Simulation summary

La2GeO4(CO3) in P-1 | DFT-r2SCAN | highest LO frequency of the IR-active modes 1518 cm-1
As2O4Pb in P2_1/c, #14 | DFT-r2SCAN | highest LO frequency of the IR-active modes 782 cm-1